{"compound": "ZrGa2", "space_group": "No. 65", "system": "compare: structure", "method": "LDA against the same structure", "E − E_ref (LDA, ref: lower-energy structure in the trial report) [meV per atom]": 15}
{"compound": "SrB2O4", "space_group": "No. 60", "system": "compare: structure", "method": "LDA against the same structure", "E − E_ref (LDA, ref: lower-energy structure in the trial report) [meV per atom]": 70}